First-principles data

According to r2SCAN+rVV10, trigonal Te₃Se (space group P3m1, No. 156) has an E_form of 0.0 eV per atom. According to r2SCAN, a random solid solution of Ag₁.₂₅Cu₀.₇₅CdGeS₄ (space group Pmn2₁, No. 31) has an enthalpy of mixing of 8.5 meV per atom, a regular-solution interaction parameter of 0.146 eV per shared site, a density ρ of 4.74 g cm⁻³ and a deviation from Vegard's law, (V − V_Vegard)/V_Vegard of -0.2 %. At the Boltzmann equation in r2SCAN level, Bi3Al5O12 (space group Ia-3d) shows a Wigner coherence term as a fraction of the total lattice thermal conductivity at 300 K (r2SCAN, Boltzmann transport) of 50.23 %, a max/min LTC anisotropy at 300 K (DFT-r2SCAN + BTE) of 1.00, a worst-direction phonon thermal conductivity kph at 300 K (Boltzmann transport, r2SCAN) of 2.19 W m⁻¹ K⁻¹, a mean relative phonon linewidth at 300 K (r2SCAN) of 3.6 % and a directionally averaged lattice contribution to the thermal conductivity at 300 K (DFT, r2SCAN) of 2.19 W m⁻¹ K⁻¹. According to r2SCAN, MnRu4Al3 (space group Pmmm) has a NN Mn–Ru separation of 2.56 angstrom and a NN Ru–Al separation of 2.58 angstrom. According to r2SCAN+rVV10, a Tl(0001) coating on Al-terminated LiAlO₂(101) has a separation between the metal and substrate slabs of 1.85 angstrom. According to HSE06 + SOC, trigonal HfSeS (space group P3m1, No. 156) has an intrinsic electrical conductivity in the a direction divided by the relaxation time at 900 K of 0.0073 ×10¹⁸ per Ω m s and a σcc/τ at zero doping and T = 900 K of 0.0011 ×10¹⁸ per Ω m s. At the r2SCAN level, interstitial oxygen in cubic MgZr₃N (space group Pm3̄m, No. 221) shows a binding energy (BE) of one additional O atom of 4.87 eV, a V(host + one O atom) − V(host) of 1.7 Å3 and a change in the cell's net magnetic moment due to a single oxygen interstitial of 0.00 μ_B. At the r2SCAN+rVV10 level, triclinic C₁₈H₂₄O₂ (space group P1̄, No. 2) shows an elastic stiffness constant C11 of 38.1 GPa, an elastic stiffness constant C12 of 12.0 GPa, an elastic stiffness constant C13 of 14.6 GPa, an elastic stiffness constant C22 of 17.9 GPa, an elastic stiffness constant C23 of 6.9 GPa and an elastic stiffness constant C33 of 17.7 GPa.